Simulation summary

We ran r2SCAN meta-GGA on CaPt2AlSn in P4/nmm, no. 129 and found that its energy above the convex hull is 118 meV atom⁻¹, its cohesive energy Ec is 4.99 eV/atom, its density of states at the Fermi level is 0.53 per eV per atom, its bare Sommerfeld coefficient is 6.30 mJ/(mol K²), its density ρ is 9.44 g/cm^3 and its energy of formation including the spin-orbit interaction is -0.905 eV/atom. We ran r2SCAN meta-GGA on MoFe4Rh in F-43m and found that its energy above the convex hull is 173 meV atom⁻¹, its cohesive energy Ec is 4.89 eV/atom, its density of states at the Fermi level is 0.79 per eV per atom, its bare Sommerfeld coefficient is 11.10 mJ/(mol K²) and its density ρ is 9.27 g/cm^3. When LaYTi in P4/nmm, no. 129 is calculated with r2SCAN meta-GGA, the energy above the convex hull is 96 meV atom⁻¹, the cohesive energy Ec is 4.15 eV/atom, the density of states at the Fermi level is 1.05 per eV per atom, the bare Sommerfeld coefficient is 7.44 mJ/(mol K²) and the density ρ is 5.20 g/cm^3. When Sr4Ni in Cmce, no. 64 is calculated with r2SCAN+rVV10, the energy above the convex hull is 52 meV atom⁻¹, the cohesive energy Ec is 2.49 eV/atom, the density of states at the Fermi level is 0.66 per eV per atom, the bare Sommerfeld coefficient is 7.80 mJ/(mol K²) and the density ρ is 3.10 g/cm^3.